Calculated properties

| Formula | Space group | Case | Method | Remark | Result |
|---|---|---|---|---|---|
| MnAl2Te4 | I-4 | - | r2SCAN+rVV10 shifted to the HSE06 gap | - | computed blueshift of the absorption onset from the bandgap 0.20 eV; threshold energy for direct absorption of 10 per micrometer 3.13 eV; α_dir(589 nm) 0.00 per μm; ideal solar cell efficiency for a 0.5 μm thick absorber with direct absorption only 7.6 % |
| Zr₃Al₃C₅(0001) grown on Au(110), fit 3 | - | - | r2SCAN+rVV10 | - | interface separation energy 2.85 J m-2; shortest film–substrate distance 2.50 Å; work function of Zr₃Al₃C₅ minus that of Au -2.19 eV |
| MgTe₂O₅ | Pbcn, #60 | F substituting for O (FO), crystallographic site 8d, x/a = 0.19, y/b = 0.21, z/c = 0.18 | HSE | - | trap level E_t − E_v (+1/-1) 2.09 eV; trap depth E_c − E_t (+1/-1) 1.28 eV |
| Ga₅AlP₄Sb₂ | Pmm2, #25 | - | PET-OMat-S (machine-learned potential) | - | frequency of the lowest Γ-point optical mode (negative values denote imaginary frequencies) 50.43 cm-1 |
| C₁₅H₁₀MnO₇ | C2/c, #15 | - | r2SCAN+rVV10 | - | hull distance 168 meV per atom; cohesive energy of the solid 5.44 eV/atom; theoretical density 1.84 g/cm3 |
| wurtzite aluminium nitride | P6₃mc, #186 | S-Ge pair (SN–GeAl) | r²SCAN | - | trap level E_t − E_v (+2/0) 3.27 eV; acceptor ionization energy (0/-1) 4.67 eV; trap level E_t − E_v (-1/-2) 5.01 eV |
| scandium dihydrogen phosphate | R3c, #161 | p-type carriers | r2SCAN + spin-orbit coupling | The holes are so heavy that they may hop rather than move in bands, which the calculation assumes | (S²σ/τ)_max at T = 300 K 4.5 ×10¹⁰ W/(m K² s); (S²σ/τ)_max at T = 600 K 4.7 ×10¹⁰ W/(m K² s); (S²σ/τ)_max at T = 900 K 4.6 ×10¹⁰ W/(m K² s) |
| Zr2PtGa2 | C2/m | - | r²SCAN | - | worst-axis ρ_0λ 23.6 ×10⁻¹⁶ Ω m² |